Computed values

According to GGA-PBEsol, 1T-palladium diselenide has a unit cell volume of 57.54 Å³ and a number of formula units Z of 1.
At the MACE-MPA-0 (machine-learned potential) level, EuTiO2S in No. 123 shows a conventional cell volume of 75.73 Å³ and a number of formula units Z of 1.
At the r2SCAN+rVV10 level, Y3Au3Sb4 in No. 220 shows a unit-cell volume (40 atoms) of 960.4 Å³.
At the r²SCAN level, BaCaMg4Sb4 in No. 67 shows a cell volume of 1186 Å³, a number of atoms in the cell of 40 and a volume per atom of 29.65 Å³.